crystal	symmetry	functional	remark	bulk over shear modulus	longitudinal sound speed [km/s]	transverse sound speed [km/s]	mean sound speed [km/s]	Debye temperature [K]	minimum lattice thermal conductivity [W/(m K)]	measured
CaNiCu₁₁	C2/m	r²SCAN	metallic, and in good metals electrons carry most of the heat	2.65	4.93	2.47	2.77	352	1.0	-
Zr₂AlSi₃	Amm2	r²SCAN	metallic, and in good metals electrons carry most of the heat	1.33	7.28	4.46	4.93	569	1.4	-
Hf	R3̄m	r²SCAN	metallic, and in good metals electrons carry most of the heat	1.90	3.76	2.09	2.33	246	0.55	Hf (hcp, P63/mmc): longitudinal speed of sound = 3671 m/s (293 K), transverse speed of sound = 2000 m/s, or 2 km/s; Hf (hex, P63/mmc): Debye temperature = 252 K
C₁₃H₅Cl₄N₂S	P1̄	r2SCAN+rVV10	-	2.10	3.40	1.84	2.05	260	0.72	-
NiPd₆Zn₂	Fmmm	r²SCAN	metallic, and in good metals electrons carry most of the heat	2.99	4.74	2.28	2.56	316	0.89	-
Ca₃Cu₂Zn₂As₄	P3̄m1	r²SCAN	-	1.52	5.04	2.98	3.31	361	0.82	-
Ca₃ZnGe₃	C2/m	r²SCAN	metallic, and in good metals electrons carry most of the heat	1.35	5.07	3.09	3.42	359	0.78	-
Ca2Fe3B5	C2	r²SCAN	metallic, and in good metals electrons carry most of the heat	1.76	7.17	4.08	4.53	588	1.6	-